Simulation summary

| Formula | Symmetry | Functional | Energy of formation [eV/atom] |
|---|---|---|---|
| B2Ru5TaTi2 | P4/mbm | r2SCAN meta-GGA | -0.6 |